DFT results

Calculations on UMn2Na2Se6 (C2/m, monoclinic) with r2SCAN+rVV10 yield a modulus of the Mn atomic spin moment with SO coupling of 4.12 Bohr magnetons, a modulus of the U atomic spin moment with SO coupling of 1.44 Bohr magnetons and a net spin moment with SOC of 9.94 μB per formula unit.

With r2SCAN+rVV10, we obtain for C14H10FNOS (P-1, triclinic) a V_zz at the F nucleus of 27.3 ×10²¹ V/m² and an EFG asymmetry (F) of 0.16.